compound; space group; method; result
CrOsBr₈; C2; r²SCAN+rVV10; unit cell volume (Z = 2) 555.8 Å³
Bi₂SeTe₂; C2/m; PBE+D3(BJ); "cell volume 614.5 Å³; number of formula units Z 4"